First-principles data

compound  symmetry  functional  result
NaCl-type caesium iodide  -  revTPSS  unit-cell volume 483.8 Å³; number of atoms in the cell 8
TiCu2  P6/mmm  PET-OMAD-S (machine-learned potential)  unit-cell volume (Z = 1) 38.17 Å³